Simulation summary

formula; space group; functional; net moment without the 4f moments of Pr [μB per formula unit]
monoclinic PrGdCl3; No. 12; r²SCAN+rVV10; 0.00